DFT results

TaVPt₂ (P4/mmm); PBEsol+DMFT; linear specific heat coefficient γ 8.080 mJ/(mol K²)
Sc₂NiAl (P4/mmm), in the Sc₂NiIn lattice; PBEsol+DMFT; linear specific heat coefficient γ 6.836 mJ/(mol K²)
BaAu₂InSn (P4/nmm); r²SCAN; E above hull 23 meV per atom; energy of cohesion 3.54 eV atom⁻¹; total DOS at the Fermi energy 0.52 per eV per atom; band value of the electronic specific heat coefficient 6.15 mJ/(mol K²); mass density 9.59 g/cm³; formation energy with SOC -0.643 eV atom⁻¹
glassy SiAlBOx (Si:Al:B = 62:31:7); r2SCAN+rVV10 (remark: a learned potential made the glass); vibrational entropy at 300 K 1.71 k_B per atom; zero-point vibrational energy (ZPVE) 102 meV per atom
BaNbAs₂ (P6₃/mmc); PBEsol+DMFT; linear specific heat coefficient γ 7.696 mJ/(mol K²)
Co₃Ni₅ (Cmmm); PBEsol+DMFT; linear specific heat coefficient γ 173.92 mJ/(mol K²)
LaNiCuSi₂ (P4/nmm); r²SCAN; E above hull 0.0 meV per atom; energy of cohesion 5.07 eV atom⁻¹; total DOS at the Fermi energy 0.36 per eV per atom; band value of the electronic specific heat coefficient 4.25 mJ/(mol K²); mass density 6.39 g/cm³
Sc₂Mn₃Ir (C2/m); r²SCAN; E above hull 0.0 meV per atom; energy of cohesion 4.62 eV atom⁻¹; total DOS at the Fermi energy 0.74 per eV per atom; band value of the electronic specific heat coefficient 10.44 mJ/(mol K²); mass density 7.59 g/cm³; formation energy with SOC -0.475 eV atom⁻¹
Na₂C₂O₄N₈·3H₂O (C2); r²SCAN; heat capacity at constant volume (50 K) 75 J/(mol K); heat capacity at constant volume (100 K) 160 J/(mol K); heat capacity at constant volume (200 K) 260 J/(mol K); heat capacity at constant volume (298 K) 332 J/(mol K); heat capacity at constant volume (600 K) 460 J/(mol K); heat capacity at constant volume (1000 K) 530 J/(mol K)
LaZn₂Ge₂ (I4/mmm); r²SCAN; E above hull 22 meV per atom; energy of cohesion 3.44 eV atom⁻¹; total DOS at the Fermi energy 0.38 per eV per atom; band value of the electronic specific heat coefficient 4.50 mJ/(mol K²); mass density 6.94 g/cm³
ScCo2Al10 (Cmcm); r²SCAN; E above hull 39 meV per atom; energy of cohesion 4.14 eV atom⁻¹; total DOS at the Fermi energy 0.33 per eV per atom; band value of the electronic specific heat coefficient 10.3 mJ/(mol K²); mass density 3.72 g/cm³
TiGeO₄ (Cmmm); r2SCAN, harmonic; edge wavenumber ratio ν_high/ν_low for the first gap in the r2SCAN lattice vibration spectrum (1 in the absence of a gap) 1; zero-point energy (ZPE) calculated with r2SCAN 77.6 meV per atom; phonon entropy at 298 K calculated with r2SCAN 88.8 J/(mol K)
CoNiCuAl (F4̄3m); PBEsol+DMFT; linear specific heat coefficient γ 10.336 mJ/(mol K²)
Rh₅Co (Cmmm); PBEsol+DMFT; linear specific heat coefficient γ 31.530 mJ/(mol K²)
HfPt₅P (P4/mmm); r²SCAN; E above hull 2 meV per atom; energy of cohesion 6.31 eV atom⁻¹; total DOS at the Fermi energy 0.35 per eV per atom; band value of the electronic specific heat coefficient 5.67 mJ/(mol K²); mass density 17.79 g/cm³; formation energy with SOC -0.824 eV atom⁻¹
Al2TiN3 (Cmmm); PBEsol+DMFT; linear specific heat coefficient γ 3.642 mJ/(mol K²)